First-principles data

[r²SCAN+rVV10] Ta₃Br₇ in Cmce, no. 64: E_above_hull = 0.0 meV per atom, E_coh per atom = 4.56 eV/atom, mass per unit volume = 6.76 g/cm³, formation energy E_f calculated with spin–orbit coupling (SOC) = -1.016 eV/atom
[r²SCAN+rVV10] TlZnSnCl5 in C2/c: E_above_hull = 54 meV per atom, E_coh per atom = 3.02 eV/atom, mass per unit volume = 3.99 g/cm³, formation energy E_f calculated with spin–orbit coupling (SOC) = -1.230 eV/atom
[r2SCAN] Cm₂Ge₂O₇ in P1, no. 1: E_above_hull = 0.0 meV per atom, E_coh per atom = 5.88 eV/atom, mass per unit volume = 8.38 g/cm³, total magnetization = 0.00 μB per formula unit, formation energy E_f calculated with spin–orbit coupling (SOC) = -2.663 eV/atom
[r²SCAN+rVV10] Tl₂HI₂ in C2/m, no. 12: E_above_hull = 67 meV per atom, E_coh per atom = 2.50 eV/atom, mass per unit volume = 6.52 g/cm³, formation energy E_f calculated with spin–orbit coupling (SOC) = -0.449 eV/atom
[r2SCAN] Na₂Nb₃F₉ in C2/m, no. 12: E_above_hull = 14 meV per atom, E_coh per atom = 5.06 eV/atom, mass per unit volume = 3.96 g/cm³
[r²SCAN+rVV10] ordered Cs₀.₅Li₁.₅NpS₃ in C2/m, no. 12: E_above_hull = 101 meV per atom, E_coh per atom = 4.46 eV/atom, mass per unit volume = 4.44 g/cm³, formation energy E_f calculated with spin–orbit coupling (SOC) = -1.605 eV/atom
[r²SCAN+U+rVV10] KNiBr₃ in Pnma, no. 62: E_above_hull = 4 meV per atom, mass per unit volume = 4.32 g/cm³
[r²SCAN+rVV10] TlAgMgCl₆ in P3̄1c, no. 163: E_above_hull = 5 meV per atom, E_coh per atom = 3.00 eV/atom, mass per unit volume = 4.23 g/cm³, formation energy E_f calculated with spin–orbit coupling (SOC) = -1.296 eV/atom
[r²SCAN+rVV10] Rb₂GeOSeS in C2/m, no. 12: E_above_hull = 27 meV per atom, E_coh per atom = 3.77 eV/atom, mass per unit volume = 3.64 g/cm³
[r²SCAN+rVV10] Hg₂WO₄ in C2/c, no. 15: E_above_hull = 0.0 meV per atom, E_coh per atom = 4.55 eV/atom, mass per unit volume = 9.67 g/cm³, formation energy E_f calculated with spin–orbit coupling (SOC) = -1.502 eV/atom; vs expt.: Hg2WO4 (phase not stated): formation enthalpy -958 kJ/mol (298 K)
[r²SCAN+rVV10] ordered Ag₃Ta₀.₅Nb₀.₅Te₄ in P4̄m2, no. 115: E_above_hull = 6 meV per atom, E_coh per atom = 3.62 eV/atom, mass per unit volume = 6.31 g/cm³, formation energy E_f calculated with spin–orbit coupling (SOC) = -0.227 eV/atom
[r²SCAN+U] Sr₂MnNbO₆ in C2/c, no. 15: E_above_hull = 0.0 meV per atom, mass per unit volume = 5.55 g/cm³
[r²SCAN+rVV10] LuTeI in P3m1, no. 156: E_above_hull = 45 meV per atom, E_coh per atom = 4.35 eV/atom, mass per unit volume = 6.62 g/cm³, formation energy E_f calculated with spin–orbit coupling (SOC) = -1.485 eV/atom
[r2SCAN] BaCN2 in R-3m: E_above_hull = 10 meV per atom, E_coh per atom = 5.74 eV/atom, mass per unit volume = 3.60 g/cm³; vs expt.: BaCN2 (orthorhombic, Pn21a or Pnma): density 3.11 g/cm³ (single crystal, X-ray density, X-ray diffraction)
[r²SCAN+rVV10] LiAt·H2O in Pmma: E_above_hull = 0.0 meV per atom, mass per unit volume = 4.79 g/cm³, formation energy E_f calculated with spin–orbit coupling (SOC) = -1.103 eV/atom
[r²SCAN+U] AgCoF₅ in C2/c, no. 15: E_above_hull = 5 meV per atom, mass per unit volume = 4.54 g/cm³